DFT results

When MgFeSi₄O₁₀ (P4/ncc) is calculated with r²SCAN+U, the distance to the next valence band of its spin is 0.00 eV and the distance to the valence top of the other spin is 0.42 eV.